HSE06 run on DyNiSb in F-43m, holes finished: Seebeck coefficient at 900 K (doping 1e+18 per cm³) = 72 μV/K, Seebeck coefficient at 900 K (doping 1e+19 per cm³) = 197 μV/K, Seebeck coefficient at 900 K (doping 1e+20 per cm³) = 201 μV/K, Seebeck coefficient at 900 K (doping 1e+21 per cm³) = 71 μV/K
r²SCAN+rVV10 with HSE06 band edges run on Sr3AlSb3 in Cmce, #64, V_Al (remark: further charges may be stable) finished: zero phonon line (electron capture at charge -1) = 0.61 eV, relaxation energy (electron capture at charge -1) = 0.12 eV, emission peak if radiative (electron capture at charge -1) = 0.49 eV, emission width at 300 K (electron capture at charge -1) = 0.19 eV
DD-RSH-CAM run on Mg3VO4 in Pm-3m, #221, Mo_V, 1 of 4 replaced finished: theoretical gap between filled and empty levels = 1.543 eV, net spin moment of the cell = 1 μB, largest spin moment on one atom = 2.677 μB
r²SCAN+U run on Na2NiPuO6 in P21/c, #14 finished: electrons per atom (filled shells, Ni 3d) = 8.0, band centre from the valence band top (filled shells, Ni 3d) = -3.45 eV, electrons per atom (filled shells, Pu 6d) = 1.7, band centre from the valence band top (filled shells, Pu 6d) = -3.71 eV, electrons per atom (filled shells, Pu 5f) = 4.8, band centre from the valence band top (filled shells, Pu 5f) = -2.28 eV
r²SCAN run on CaCoIr in Imma, #74 finished: plasma frequency = 4.38 eV, rms Fermi velocity = 4.63 ×10⁵ m/s, resistivity times mean free path = 13.2 ×10⁻¹⁶ Ω m², lowest plasma frequency = 3.61 eV, highest plasma frequency = 4.77 eV, resistivity times mean free path along best axis = 11.4 ×10⁻¹⁶ Ω m²
r²SCAN with HSE06 band edges run on Co3InSnS2 in R-3m, #166, Cl_S, at the allowed chemical potentials that minimize its formation energy finished: formation energy with Fermi level at valence band top (charge +1) = 0.90 eV, formation energy with Fermi level at valence band top (charge 0) = 1.61 eV
r²SCAN run on CsMnH3 in P63/mmc, #194 finished: quadrupole coupling size (Mn) = 29.4 MHz, highest NQR line (Mn) = 8.81 MHz, field gradient Vzz (H) = -0.28 ×10²¹ V/m², field gradient's asymmetry (H) = 0.18, quadrupole coupling size (H) = 0.019 MHz, highest NQR line (H) = 0.015 MHz
r²SCAN+rVV10 run on BaBiAs2 in C2/m, #12 finished: bulk modulus = 36 GPa